Calculated properties

Formula & Space group & Functional & Average linear CTE at 300 K [×10⁻⁶ K⁻¹] & Overall Grueneisen parameter (T = 300 K) & CP(T = 300 K) [J/(mol K)] & Standard entropy at 298.15 K [J/(mol K)] \\
\hline
VMo & Pm-3m & r²SCAN & 6.409 & 1.706 & 46.88 & 53.80 \\
RhAu3 & Pm-3m & PET-OMAD-S (machine-learned potential) & 13.08 & 2.923 & 100.48 & 169.80 \\
CsCl-type LuZn & - & PET-OMAD-S (machine-learned potential) & 13.87 & 1.520 & 49.70 & 89.14 \\
MoIr3 & Pm-3m & r²SCAN & 6.894 & 2.678 & 99.20 & 139.36 \\